{"formula": "SrPd2GaAl", "sg": "P4/nmm", "xc": "r2SCAN", "volume-specific absorption cross-section σ_abs/V of a small sphere in H₂O (400–700 nm) [μm²/μm³]": 37, "volume-specific absorption cross-section σ_abs/V of a small sphere in H₂O (700–1350 nm) [μm²/μm³]": 3.3}
{"formula": "Sc7C5", "sg": "C2/m", "xc": "r2SCAN", "elastic constant C46 [GPa]": 15.3}
{"formula": "Hf4Nb2Al3C3", "sg": "C2/c", "xc": "r2SCAN", "mean atoms-in-molecules (AIM) charge on Hf [e]": 1.56, "mean atoms-in-molecules (AIM) charge on Nb [e]": 1.10, "mean atoms-in-molecules (AIM) charge on Al [e]": -0.72, "mean atoms-in-molecules (AIM) charge on C [e]": -2.09}
{"formula": "Ti2TaCo3", "sg": "Imma", "xc": "r2SCAN", "length of lattice vector a [Å]": 4.076, "unit-cell edge length b [Å]": 6.544, "unit-cell parameter c [Å]": 11.77, "density [g/cc]": 9.592, "mean nearest-neighbour (NN) spacing [Å]": 2.511, "shortest interatomic contact [Å]": 2.467}
{"formula": "film of NiSi2 on SiGe(110)", "xc": "r2SCAN", "interfacial energy σ [J m⁻²]": 0.98}
{"formula": "Ba3Hf2TiO9", "sg": "P-3m1", "xc": "r2SCAN+rVV10", "mean atomic volume [Å³ per atom]": 13.8}
{"formula": "Pt12Ga3Sn", "sg": "P4/mmm", "xc": "r2SCAN", "ρλ along the worst axis [×10⁻¹⁶ Ω m²]": 24.8}
{"formula": "ScAl3N4", "sg": "Cm", "xc": "r2SCAN", "number of electrons in occupied 3d states per Sc atom": 1.4, "centre of gravity of the occupied Sc 3d states with respect to the top of the valence band [eV]": -1.73, "number of electrons in occupied 3p states per Al atom": 0.8, "centre of gravity of the occupied Al 3p states with respect to the top of the valence band [eV]": -2.74, "number of electrons in occupied 2p states per N atom": 4.5, "centre of gravity of the occupied N 2p states with respect to the top of the valence band [eV]": -1.89}